Simulation summary

At the r2SCAN+rVV10 level, Pnma Nb2C(100) on R-3c TeO3(10-11) shows a shortest interatomic distance across the interface of 2.00 Å and an interface dipole Δ of -3.93 eV.